formula, space group, case, functional, result
Ba2PdZn3, Fmmm, -, r2SCAN, dNN(Pd–Zn) 2.58 Å; dNN(Ba–Pd) 3.41 Å; dNN(Ba–Zn) 3.45 Å
Y4BiS2, Cmcm, -, r2SCAN, E_f -1.63 eV atom⁻¹
VZrO4, I4_1/a, -, r2SCAN+U, magnetic moment 0.17 μB per atom
Co4YB4, P4_2/nmc, "(101) surface plane, top layer half a layer of Y2B2, then Co, Co2B3, Co, Co, Co2B3, Co, Y2B2 and Co", r2SCAN, mean tensile surface stress (τ11 + τ22)/2 3.6 N/m
Bi3Ba5Cl, I4/mcm, -, r2SCAN+rVV10, dNN(Ba–Cl) 2.97 Å; dNN(Ba–Bi) 3.41 Å
RuRhO4, P2_1/c, -, HSE06, max abs(m) in Ru atomic spheres 0.98 μ_B; max abs(m) in Rh atomic spheres 0.41 μ_B
PdHfMg, P4/nmm, compare: mixture, PBEsol against the same mixture relaxed again, PBEsol decomposition energy ΔE_decomp (compound minus competing-phase mixture) -14 meV/atom
Y2Ge2O7, C2/m, electrons, HSE06 with spin–orbit coupling, largest ratio of power factor to scattering time at 300 K 2.8 ×10¹⁰ W/(m K² s); largest ratio of power factor to scattering time at 600 K 7.7 ×10¹⁰ W/(m K² s); largest ratio of power factor to scattering time at 900 K 14 ×10¹⁰ W/(m K² s)